{"compound": "chalcopyrite copper gallium sulfide", "space_group": "I-42d", "method": "r2SCAN+rVV10", "unit cell volume (Z = 4) [Å³]": 294.1}
{"compound": "TlHSO4", "space_group": "P21/c", "method": "r2SCAN+rVV10", "unit cell volume [Å³]": 388.6, "number of atoms in the cell": 28}
{"compound": "ordered In1.5Al0.5Te3", "space_group": "R3", "method": "HSE", "unit cell volume (hexagonal axes, 30 atoms) [Å³]": 924.3}
{"compound": "calcium tellurite (CaTeO3)", "space_group": "P21", "method": "r²SCAN", "unit cell volume [Å³]": 515.4, "number of formula units Z": 6}